First-principles data

Task: estimate the r²SCAN result for ordered BaPd₃Sn₀.₅Ge₀.₅ (space group C2/m).
Answer: unit cell volume (20 atoms) 459.0 Å³

Task: estimate the PET-MAD-S 1.6 (machine-learned potential) result for K₃In₂I₅ (space group C2/m).
Answer: unit cell volume 873.4 Å³, number of atoms in the cell 20 and volume per atom 43.67 Å³